We ran MS0 on orthorhombic VSi2 (vanadium disilicide) [Pnma, no. 62] and found that its near-Fermi-level density of states (DOS, window half-width ≈ 0.4 eV) is 0.601 states/eV per atom.
When tetragonal TaVSn [I4mm, no. 107] is calculated with r²SCAN, the partial DOS of Ta 5d states at EF per eV and Ta atom is 0.40, the partial DOS of V 3d states at EF per eV and V atom is 0.64, the partial DOS of Sn 5s states at EF per eV and Sn atom is 0.012 and the partial DOS of Sn 5p states at EF per eV and Sn atom is 0.061.